DFT-r2SCAN run on YMg3N3 (yttrium magnesium nitride) (R3m) finished: unit cell volume (hexagonal axes) = 276.6 Å³, number of formula units Z = 3
DFT-PBE run on κ-AlCCo3 (Pm-3m) finished: cell volume (5 atoms) = 51.29 Å³